Simulation summary

HfZr2Ga4 (Immm)
functional: PBEsol
unit cell volume (14 atoms): 252.8 Å³

ZrSi2N4 (P21/m)
functional: PET-OMAD-S (machine-learned potential)
unit cell volume: 173.4 Å³
number of atoms in the cell: 14

WFeB (Pnma)
functional: r²SCAN
volume of the unit cell: 125.5 Å³
number of formula units Z: 4

SrMoO4 (I41/amd)
functional: optB88-vdW
unit cell volume: 402.7 Å³
number of formula units Z: 4

orthorhombic ordered Sc2Te0.25Se0.75 (Amm2, #38)
functional: HSE06
unit cell volume: 484.1 Å³
number of atoms in the cell: 24
volume per atom: 20.17 Å³

orthorhombic ordered PtGe0.5Si0.5 (Pmc2_1, #26)
functional: PBEsol
unit cell volume: 124.7 Å³
number of atoms in the cell: 8

FeB-type YCu
functional: r²SCAN
volume of the unit cell (8 atoms): 171.8 Å³
volume per atom: 21.48 Å³

TaB (P21/m)
functional: PBEsol
unit cell volume (Z = 2): 44.48 Å³